rhombohedral MoYF6 in R-3, rhombohedral was studied in r2SCAN+U, where its mean Bader basin volume (Y) equals 12.6 Å³, its mean Bader basin volume (Mo) equals 13.0 Å³ and its mean Bader basin volume (F) equals 17.3 Å³. rhombohedral In3MgY3Te8 in R-3m, rhombohedral was studied in r2SCAN+rVV10, where its mean Bader basin volume (Y) equals 16.6 Å³, its mean Bader basin volume (Mg) equals 6.8 Å³, its mean Bader basin volume (In) equals 24.8 Å³ and its mean Bader basin volume (Te) equals 44.1 Å³. orthorhombic NbAgRb2Se4 in Fddd, orthorhombic was studied in r2SCAN+rVV10, where its mean Bader basin volume (Rb) equals 29.2 Å³, its mean Bader basin volume (Ag) equals 23.0 Å³, its mean Bader basin volume (Nb) equals 15.3 Å³ and its mean Bader basin volume (Se) equals 39.0 Å³. orthorhombic ZnFeZr in Imma, orthorhombic was studied in DFT (r2SCAN), where its mean Bader basin volume (Zr) equals 15.8 Å³, its mean Bader basin volume (Fe) equals 15.9 Å³ and its mean Bader basin volume (Zn) equals 15.8 Å³. orthorhombic RuNbB3 in Cmcm, orthorhombic was studied in DFT (r2SCAN), where its mean Bader basin volume (Nb) equals 11.1 Å³, its mean Bader basin volume (Ru) equals 13.1 Å³ and its mean Bader basin volume (B) equals 7.6 Å³. rhombohedral CoCa in R-3m, rhombohedral was studied in r2SCAN+rVV10, where its mean Bader basin volume (Ca) equals 24.7 Å³ and its mean Bader basin volume (Co) equals 24.8 Å³. Within DFT (r2SCAN), monoclinic SnPd4Sc in C2/m, monoclinic is found to have a mean Bader basin volume (Sc) of 10.0 Å³, a mean Bader basin volume (Pd) of 17.9 Å³ and a mean Bader basin volume (Sn) of 17.3 Å³. Within DFT (r2SCAN), hexagonal Pt5Mn in P-62m, hexagonal is found to have a mean Bader basin volume (Mn) of 9.8 Å³ and a mean Bader basin volume (Pt) of 16.3 Å³. cubic NiCoTiGe in F-43m, cubic was studied in DFT (r2SCAN), where its mean Bader basin volume (Ti) equals 9.3 Å³, its mean Bader basin volume (Co) equals 12.7 Å³, its mean Bader basin volume (Ni) equals 12.6 Å³ and its mean Bader basin volume (Ge) equals 15.0 Å³. orthorhombic PdY3Si2 in Pnma, orthorhombic was studied in DFT (r2SCAN), where its mean Bader basin volume (Y) equals 17.3 Å³, its mean Bader basin volume (Pd) equals 24.2 Å³ and its mean Bader basin volume (Si) equals 30.7 Å³. orthorhombic Ga3RhScY2Ge2 in Amm2, orthorhombic was studied in DFT (r2SCAN), where its mean Bader basin volume (Y) equals 15.5 Å³, its mean Bader basin volume (Sc) equals 12.0 Å³, its mean Bader basin volume (Rh) equals 21.9 Å³, its mean Bader basin volume (Ga) equals 17.5 Å³ and its mean Bader basin volume (Ge) equals 25.8 Å³. Within r2SCAN+rVV10, AuSnTe4 in P2/m is found to have a mean Bader basin volume (Au) of 25.3 Å³, a mean Bader basin volume (Sn) of 23.5 Å³ and a mean Bader basin volume (Te) of 35.8 Å³. tetragonal IrNi2Fe5 in I4/mmm, tetragonal was studied in DFT (r2SCAN), where its mean Bader basin volume (Fe) equals 10.9 Å³, its mean Bader basin volume (Ni) equals 12.2 Å³ and its mean Bader basin volume (Ir) equals 18.3 Å³. trigonal BaCs4P6O18 in P31c, trigonal was studied in DFT (r2SCAN), where its mean Bader basin volume (Cs) equals 37.1 Å³, its mean Bader basin volume (Ba) equals 24.6 Å³, its mean Bader basin volume (P) equals 3.0 Å³ and its mean Bader basin volume (O) equals 17.7 Å³. Within DFT (r2SCAN), hexagonal Zn6AgSc2 in P6/mmm, hexagonal is found to have a mean Bader basin volume (Sc) of 11.7 Å³, a mean Bader basin volume (Ag) of 18.5 Å³ and a mean Bader basin volume (Zn) of 17.8 Å³. monoclinic Ra2Ag5CmS6 in C2/m, monoclinic was studied in DFT (r2SCAN), where its mean Bader basin volume (Ag) equals 20.1 Å³, its mean Bader basin volume (Ra) equals 29.8 Å³, its mean Bader basin volume (Cm) equals 19.8 Å³ and its mean Bader basin volume (S) equals 26.6 Å³. La2AsO2 in I4/mmm was studied in DFT (r2SCAN), where its mean Bader basin volume (La) equals 20.6 Å³, its mean Bader basin volume (As) equals 39.5 Å³ and its mean Bader basin volume (O) equals 13.4 Å³.